type-I clathrate Si (Pm-3n); HSE06 hybrid DFT; clamped-ion dielectric permittivity ε(∞): 9.04; index of refraction (n): 3.01; n_max − n_min: 0.000; sub-gap reflectivity R: 0.251; optical polarizability: 4.00 Å³ per formula unit [expt.: Si (Fd-3m): refractive index 3.42 (mid-infrared); Si (diamond, Fd-3m): electronic permittivity 11.7 (300 K)]
ScF₃ (Pm3̄m, #221); r²SCAN+D3; clamped-ion dielectric permittivity ε(∞): 2.12
Rb₂PdH₄ (P4₂/mnm, #136); HSE06 hybrid DFT; clamped-ion dielectric permittivity ε(∞): 2.63; index of refraction (n): 1.62; n_max − n_min: 0.025; sub-gap reflectivity R: 0.056; optical polarizability: 12.4 Å³ per formula unit
Mg₅CrS₆ (C2/m, #12); r²SCAN and PBEsol+U (remark: has imaginary modes); clamped-ion dielectric permittivity ε(∞): 6.27; index of refraction (n): 2.50; n_max − n_min: 0.016; sub-gap reflectivity R: 0.184; optical polarizability: 31.9 Å³ per formula unit; maximum polar-mode LO frequency ω_LO: 393 cm⁻¹
La2SiO5 (P21/c); HSE06 hybrid DFT; clamped-ion dielectric permittivity ε(∞): 3.42; index of refraction (n): 1.85; n_max − n_min: 0.033; sub-gap reflectivity R: 0.089; optical polarizability: 12.6 Å³ per formula unit [expt.: refractive index 1.855 (at 589 nm, middle principal value)]
NdGa₃(BO₃)₄ (R32, #155); HSE06 hybrid DFT; clamped-ion dielectric permittivity ε(∞): 3.25; index of refraction (n): 1.80; n_max − n_min: 0.080; sub-gap reflectivity R: 0.082; optical polarizability: 20.0 Å³ per formula unit
AsP₃ (Cm, #8); HSE06 hybrid DFT; clamped-ion dielectric permittivity ε(∞): 11.3; index of refraction (n): 3.36; n_max − n_min: 0.830; sub-gap reflectivity R: 0.293; optical polarizability: 15.3 Å³ per formula unit
TiV₂O₆ (Pmn2₁, #31); HSE06, on the structure from r²SCAN+U; clamped-ion dielectric permittivity ε(∞): 6.51
Gd₅Lu₃O₁₂ (I2₁2₁2₁, #24); r²SCAN and HSE06; clamped-ion dielectric permittivity ε(∞): 3.71; ionic dielectric constant: 9.86; index of refraction (n): 1.93; n_max − n_min: 0.001; sub-gap reflectivity R: 0.100; optical polarizability: 34.1 Å³ per formula unit
perovskite DyGaO₃; r2SCAN meta-GGA; clamped-ion dielectric permittivity ε(∞): 4.21
CuAlTeS (I2₁2₁2₁, #24); r2SCAN meta-GGA; clamped-ion dielectric permittivity ε(∞): 7.40; ionic dielectric constant: 2.02; index of refraction (n): 2.72; n_max − n_min: 0.025; sub-gap reflectivity R: 0.214; optical polarizability: 14.7 Å³ per formula unit
InPa₃N₆ (Cmc2₁, #36); r²SCANh; clamped-ion dielectric permittivity ε(∞): 8.80; lowest Γ-point optical vibrational wavenumber: 65 cm⁻¹; maximum zone-center phonon frequency with LO-TO splitting: 714 cm⁻¹
orthorhombic YFeO₃; revPBE+D3; clamped-ion dielectric permittivity ε(∞): 11.1
CuZn₂AlS₄ (I4̄2m, #121); HSE06 hybrid DFT; clamped-ion dielectric permittivity ε(∞): 5.31; index of refraction (n): 2.30; n_max − n_min: 0.008; sub-gap reflectivity R: 0.156; optical polarizability: 21.4 Å³ per formula unit
HgCdS₂ (P3m1, #156); r²SCAN and r²SCAN+rVV10; clamped-ion dielectric permittivity ε(∞): 7.25; ionic dielectric constant: 6.32; index of refraction (n): 2.69; n_max − n_min: 0.068; sub-gap reflectivity R: 0.210; optical polarizability: 16.3 Å³ per formula unit
MgWO4 (C2); r²SCANh; clamped-ion dielectric permittivity ε(∞): 3.63; lowest Γ-point optical vibrational wavenumber: 66 cm⁻¹; maximum zone-center phonon frequency with LO-TO splitting: 1057 cm⁻¹
NaUO₃ (Pnma, #62); r²SCAN+U and HSE06; clamped-ion dielectric permittivity ε(∞): 4.15; ionic dielectric constant: 13.2; index of refraction (n): 2.04; n_max − n_min: 0.014; sub-gap reflectivity R: 0.116; optical polarizability: 8.63 Å³ per formula unit
K₃MnO₄ (I4̄2m, #121); r²SCAN+U and HSE06; clamped-ion dielectric permittivity ε(∞): 2.65; index of refraction (n): 1.63; n_max − n_min: 0.013; sub-gap reflectivity R: 0.057; optical polarizability: 12.4 Å³ per formula unit; maximum polar-mode LO frequency ω_LO: 825 cm⁻¹
La₃NbO₇ (Cmcm, #63); r2SCAN meta-GGA (remark: has imaginary modes); clamped-ion dielectric permittivity ε(∞): 4.68; index of refraction (n): 2.16; n_max − n_min: 0.025; sub-gap reflectivity R: 0.135; optical polarizability: 21.7 Å³ per formula unit; maximum polar-mode LO frequency ω_LO: 669 cm⁻¹
anticotunnite Li₂S; r2SCAN meta-GGA; clamped-ion dielectric permittivity ε(∞): 4.09; ionic dielectric constant: 9.83; index of refraction (n): 2.02; n_max − n_min: 0.019; sub-gap reflectivity R: 0.114; optical polarizability: 5.23 Å³ per formula unit
Al₂Te₄O₁₁ (P2₁/c, #14); r²SCANh; clamped-ion dielectric permittivity ε(∞): 3.70; lowest Γ-point optical vibrational wavenumber: -30 cm⁻¹; maximum zone-center phonon frequency with LO-TO splitting: 887 cm⁻¹
ZnHfF6 (Fm-3m); HSE06 hybrid DFT; clamped-ion dielectric permittivity ε(∞): 2.00; index of refraction (n): 1.41; n_max − n_min: 0.000; sub-gap reflectivity R: 0.029; optical polarizability: 7.70 Å³ per formula unit
CdSe (P4₂/mnm, #136); HSE06 hybrid DFT; clamped-ion dielectric permittivity ε(∞): 5.69; index of refraction (n): 2.39; n_max − n_min: 0.039; sub-gap reflectivity R: 0.167; optical polarizability: 8.68 Å³ per formula unit [expt.: CdSe (P63mc): size of the birefringence 0.0195 (single crystal, at 2600 nm); CdSe (phase not stated): electronic permittivity 6.2 (optical frequency), refractive index 2.55 (below the gap)]
double perovskite Ba₂LuTaO₆; HSE06 hybrid DFT; clamped-ion dielectric permittivity ε(∞): 4.11; index of refraction (n): 2.03; n_max − n_min: 0.000; sub-gap reflectivity R: 0.115; optical polarizability: 17.9 Å³ per formula unit
CuC₃NH₄I (P1̄, #2); HSE06 hybrid DFT; clamped-ion dielectric permittivity ε(∞): 3.75; index of refraction (n): 1.94; n_max − n_min: 0.204; sub-gap reflectivity R: 0.102; optical polarizability: 14.1 Å³ per formula unit
Tl4O3 (P21/m); r²SCAN and r²SCAN+rVV10; clamped-ion dielectric permittivity ε(∞): 8.53; ionic dielectric constant: 28.2; index of refraction (n): 2.92; n_max − n_min: 0.061; sub-gap reflectivity R: 0.240; optical polarizability: 23.1 Å³ per formula unit
double perovskite Ba₂MgMoO₆; r2SCAN meta-GGA; clamped-ion dielectric permittivity ε(∞): 4.53; ionic dielectric constant: 18.3; index of refraction (n): 2.13; n_max − n_min: 0.000; sub-gap reflectivity R: 0.130; optical polarizability: 17.1 Å³ per formula unit
Zr(O₂)(SO₄) (Pnma, #62); r2SCAN meta-GGA (remark: has imaginary modes); clamped-ion dielectric permittivity ε(∞): 2.95; index of refraction (n): 1.72; n_max − n_min: 0.093; sub-gap reflectivity R: 0.070; optical polarizability: 10.5 Å³ per formula unit; maximum polar-mode LO frequency ω_LO: 1278 cm⁻¹
Mg2SiO4 (Fd-3m); HSE06 hybrid DFT; clamped-ion dielectric permittivity ε(∞): 2.86; index of refraction (n): 1.69; n_max − n_min: 0.000; sub-gap reflectivity R: 0.066; optical polarizability: 5.99 Å³ per formula unit [expt.: Mg2SiO4 (forsterite, Pnma): size of the birefringence 0.035 (at 589 nm, gamma minus alpha); Mg2SiO4 (orthorhombic, Pnma): refractive index 1.65 (at 589 nm)]
MgInCrO₄ (P4₁22, #91); HSE06 hybrid DFT; clamped-ion dielectric permittivity ε(∞): 3.98; index of refraction (n): 1.99; n_max − n_min: 0.006; sub-gap reflectivity R: 0.110; optical polarizability: 9.42 Å³ per formula unit
BaMgCr2O8 (P-3m1); HSE06 hybrid DFT; clamped-ion dielectric permittivity ε(∞): 3.03; index of refraction (n): 1.74; n_max − n_min: 0.103; sub-gap reflectivity R: 0.073; optical polarizability: 17.9 Å³ per formula unit
CaGe₂F₆ (C2/c, #15); r2SCAN meta-GGA; clamped-ion dielectric permittivity ε(∞): 2.18; ionic dielectric constant: 3.08; index of refraction (n): 1.48; n_max − n_min: 0.071; sub-gap reflectivity R: 0.037; optical polarizability: 12.1 Å³ per formula unit